1. ThTc4Ge2 [Cmmm]: r2SCAN meta-GGA E above hull 0.0 meV atom⁻¹, energy of cohesion 6.01 eV per atom, density of states at the Fermi level 0.52 per eV per atom, band value of the electronic specific heat coefficient 8.61 mJ/(mol K²), ρ_calc 10.48 g/cm³, ΔEf with SOC -0.476 eV per atom
2. Sr₃Fe₂Cu₂As₄ [P2/c, #13]: r2SCAN meta-GGA E above hull 43 meV atom⁻¹, energy of cohesion 3.85 eV per atom, density of states at the Fermi level 0.17 per eV per atom, band value of the electronic specific heat coefficient 4.4 mJ/(mol K²), ρ_calc 5.53 g/cm³
3. PtAg₄Zn₅ [P4/mmm, #123]: r2SCAN meta-GGA E above hull 51 meV atom⁻¹, energy of cohesion 2.60 eV per atom, density of states at the Fermi level 0.26 per eV per atom, band value of the electronic specific heat coefficient 6.1 mJ/(mol K²), ρ_calc 10.37 g/cm³, ΔEf with SOC -0.142 eV per atom
4. NiPdGa [Cm, #8]: r2SCAN meta-GGA E above hull 63 meV atom⁻¹, energy of cohesion 4.29 eV per atom, density of states at the Fermi level 0.38 per eV per atom, band value of the electronic specific heat coefficient 2.67 mJ/(mol K²), ρ_calc 9.92 g/cm³
5. AgAuAl [Cmcm, #63]: r2SCAN meta-GGA E above hull 57 meV atom⁻¹, energy of cohesion 3.52 eV per atom, density of states at the Fermi level 0.23 per eV per atom, band value of the electronic specific heat coefficient 1.62 mJ/(mol K²), ρ_calc 11.04 g/cm³, ΔEf with SOC -0.235 eV per atom
6. Ba2CaNbO6 [Fm-3m]: r2SCAN meta-GGA E above hull 90 meV atom⁻¹, energy of cohesion 5.94 eV per atom, density of states at the Fermi level 0.47 per eV per atom, band value of the electronic specific heat coefficient 11.2 mJ/(mol K²), ρ_calc 5.43 g/cm³
7. La2Pd12P7 [P-3]: r2SCAN meta-GGA E above hull 21 meV atom⁻¹, energy of cohesion 4.62 eV per atom, density of states at the Fermi level 0.46 per eV per atom, band value of the electronic specific heat coefficient 22.9 mJ/(mol K²), ρ_calc 8.72 g/cm³
8. Pb2WO5 [C2/m]: a learned potential, harmonic, on a structure that the potential relaxed and DFT didn't upper-to-lower edge frequency ratio of the lowest phonon band gap (machine-learning potential, 1 if no gap) 1.5, ZPE (MLIP) 55.1 meV atom⁻¹, vibrational contribution to the entropy at T = 298 K (ML potential) 244.8 J/(mol K)
9. La₂Y₄Ge₃O₂ [I4/mmm, #139]: r2SCAN meta-GGA E above hull 34 meV atom⁻¹, energy of cohesion 5.58 eV per atom, density of states at the Fermi level 0.44 per eV per atom, band value of the electronic specific heat coefficient 11.3 mJ/(mol K²), ρ_calc 5.72 g/cm³
10. Ta₄Mo₂Ga₃C₃ [C2/c, #15]: r2SCAN meta-GGA E above hull 70 meV atom⁻¹, energy of cohesion 6.64 eV per atom, density of states at the Fermi level 0.41 per eV per atom, band value of the electronic specific heat coefficient 11.5 mJ/(mol K²), ρ_calc 11.57 g/cm³, ΔEf with SOC -0.430 eV per atom
11. LaSiBO₅ [P3₁, #144]: r2SCAN meta-GGA constant-volume heat capacity at 50 K 17.6 J/(mol K), constant-volume heat capacity at 100 K 48.0 J/(mol K), constant-volume heat capacity at 200 K 92.8 J/(mol K), constant-volume heat capacity at 298 K 123.2 J/(mol K), constant-volume heat capacity at 600 K 170.4 J/(mol K), constant-volume heat capacity at 1000 K 187.2 J/(mol K)
12. Sc₂MgNb [Cmmm, #65]: r2SCAN meta-GGA E above hull 75 meV atom⁻¹, energy of cohesion 4.00 eV per atom, density of states at the Fermi level 0.98 per eV per atom, band value of the electronic specific heat coefficient 9.20 mJ/(mol K²), ρ_calc 3.92 g/cm³